Computed values

Q: What does r2SCAN+rVV10 give for tetragonal Y2BiO2 (101) covered by cubic Ca (111)?
A: The interface separation energy is 1.79 J/m2, the d_min (film–substrate) is 2.21 angstrom and the work function difference (Ca minus Y2BiO2) is -0.509 eV.

Task: estimate the r2SCAN+rVV10 result for ferroelectric orthorhombic HfO2 (110) covered by hexagonal Zn (10-10) (remark: this method failed a lab check: work of separation).
Answer: interface separation energy 1.17 J/m2

Q: What does r2SCAN+rVV10 give for cubic ScNiBi (110) covered by tetragonal NbRu (101) (remark: this method failed a lab check: work of separation)?
A: The interface separation energy is 3.25 J/m2.

Task: estimate the r2SCAN+rVV10 result for monoclinic Ba3As14 (010) covered by rhombohedral KDyS2 (0001).
Answer: interface separation energy 0.22 J/m2, d_min (film–substrate) 3.24 angstrom and interface dipole (ID) -2.08 eV

Task: estimate the r2SCAN+rVV10 result for cubic BaO (100) covered by rhombohedral Ba2NF (10-14).
Answer: interface separation energy 0.908 J/m2, d_min (film–substrate) 2.73 angstrom and interface dipole (ID) 0.269 eV

Q: What does r2SCAN+rVV10 give for orthorhombic Rb2P3 (111) covered by cubic InP (100)?
A: The interface separation energy is 0.56 J/m2, the d_min (film–substrate) is 2.68 angstrom and the interface dipole (ID) is 2.07 eV.

Task: estimate the r2SCAN+rVV10 result for monoclinic CuAl (001) covered by hexagonal LaCu2 (10-10).
Answer: interface separation energy 3.23 J/m2, d_min (film–substrate) 2.32 angstrom and work function difference (LaCu2 minus CuAl) -0.386 eV

Task: estimate the r2SCAN+rVV10 result for rhombohedral Al2O3 (0001) covered by palmierite-type Sr3V2O8 (0001).
Answer: interface separation energy 2.01 J/m2, d_min (film–substrate) 1.80 angstrom and interface dipole (ID) -1.79 eV

Task: estimate the r2SCAN+rVV10 result for I4/mcm CuAl2(101) on P-6m2 WC(10-11).
Answer: interface separation energy 3.47 J/m2, d_min (film–substrate) 2.06 angstrom and work function difference (CuAl2 minus WC) 0.46 eV

Q: What does r2SCAN+rVV10 give for cubic In2O3 (110) covered by B3 AlSb (110)?
A: The interface separation energy is 1.31 J/m2, the d_min (film–substrate) is 1.76 angstrom and the interface dipole (ID) is 0.677 eV.

Q: What does r2SCAN+rVV10 give for cubic SrTiO3 (100) covered by tetragonal Cs2HgO2 (001)?
A: The interface separation energy is 0.318 J/m2, the d_min (film–substrate) is 3.25 angstrom and the interface dipole (ID) is -1.20 eV.

Q: What does r2SCAN+rVV10 give for Ag (111)/B-ended VB2 (0001) (aluminium diboride type)?
A: The work of interfacial separation per unit area is 2.44 J/m2, the adhesion work (no more than twice the surface energy of the metal) is 2.44 J/m2, the angle of contact is 13 ° and the interfacial distance is 2.20 angstrom.